Simulation summary

ScAlN2 (scandium aluminum nitride) (space group #12) by DFT-PBEsol → cell volume 183.6 Å³, number of formula units Z 4
RuAs4 (ruthenium arsenide) (space group #14) by PET-OMAD-S (machine-learned potential) → volume of the unit cell (10 atoms) 185.7 Å³
Mo3ReS8 (molybdenum rhenium sulfide) (space group #187) by GFN1-xTB (tight binding) (remark: doubtful: it relaxed to a cell whose proportions differ from the given one's by over 8%) → conventional cell volume 213.0 Å³, number of atoms in the cell 12
D019 V3Sn (space group P63/mmc) by DFT-PBEsol → unit cell volume 120.4 Å³, number of formula units Z 2
Se2Te (space group C2) by r2SCAN+D3(BJ) → unit cell volume 173.3 Å³, number of atoms in the cell 6
Al5P3As2 (space group #5) by PET-MAD-S 1.6 (machine-learned potential) → cell volume 428.9 Å³, number of formula units Z 2
tetragonal SrTiO3 (space group #140) by PET-MAD-S 1.6 (machine-learned potential) → unit-cell volume 238.2 Å³, number of formula units Z 4, volume per atom 11.91 Å³
MoN2 (molybdenum nitride) (space group #227) by DFT-r2SCAN → unit-cell volume (Z = 8) 611.5 Å³
MoW2RuCN (space group #44) by DFT-r2SCAN → unit cell volume 144.1 Å³, number of atoms in the cell 12
TiCl4 (titanium chloride) (space group #13) by r2SCAN+D3(BJ) → unit cell volume (10 atoms) 244.8 Å³, volume per atom 24.48 Å³
CsMgAlP2 (cesium magnesium aluminum phosphide) (space group #12) by PET-MAD-S 1.6 (machine-learned potential) → unit cell volume (20 atoms) 550.1 Å³
C15 ScCo2 by DFT-r2SCAN → cell volume V (24 atoms) 326.9 Å³
BaAuO2 (barium gold oxide) (space group #12) by MACE-MPA-0 (machine-learned potential) → cell volume V (Z = 4) 300.0 Å³
Cs4CrTe4 (cesium chromium telluride) (space group #121) by MACE-MPA-0 (machine-learned potential) → cell volume (Z = 2) 920.4 Å³
BiTe (space group Fm-3m) by DFT-HSE06 → unit-cell volume (8 atoms) 264.8 Å³
Lu2Cu2O5 (lutetium copper oxide) (space group #12) by DFT-PBEsol → cell volume (18 atoms) 208.0 Å³, volume per atom 11.55 Å³